First-principles data

| Formula | Symmetry | Method | Result |
|---|---|---|---|
| orthorhombic ZrVNi | No. 38 | DFT-r2SCAN | unit cell volume (24 atoms) 366.0 Å³; volume per atom 15.25 Å³ |
| hexagonal CuCrO4 | No. 181 | DFT-r2SCAN | unit cell volume (18 atoms) 241.6 Å³ |